{"compound": "TiW", "space_group": "#221", "method": "r²SCAN", "cell volume [Å³]": 31.82, "number of formula units Z": 1, "volume per atom [Å³]": 15.91}